{"compound": "Rb3YF6", "space_group": "Fm-3m", "method": "r²SCAN", "remark": "has imaginary modes", "most imaginary phonon frequency [cm-1]": -100, "highest lattice vibrational frequency [cm-1]": 505}
{"compound": "Ag1 O3 Se1", "space_group": "P-1", "method": "rVV10", "volume [Å^3/atom]": 17}